{"formula": "Mg2BeP2", "sg": "P3m1", "xc": "PBEsol", "remark": "doubtful: two programs disagree under PBEsol", "optical birefringence (extraordinary minus ordinary)": 0.178}